Calculations on ZrNAt in No. 59 with r2SCAN shifted to the HSE06 gap + spin-orbit coupling yield a calculated excess of the optical onset over the energy gap of 1.30 eV, an absorption threshold for vertical transitions at α = 10 μm⁻¹ of 2.90 eV, an absorption coefficient at 589 nm from direct transitions of 0.77 per μm and an ideal solar cell efficiency for a 0.5 μm thick absorber with direct absorption only of 14.8 %.
With r²SCAN, we obtain for ScMg₂Au₆ in No. 15 a DOS(EF) (with SOC) of 0.37 per eV per atom.